Sc₃GaN₄ (P4/mmm) by PET-OMat-S (machine-learned potential) → conventional cell volume 89.52 Å³, number of formula units Z 1, volume per atom 11.19 Å³